First-principles data

When Ca3GdTe4 [R-3m] is calculated with r²SCAN, the total spin moment is 0.00 μB/formula unit.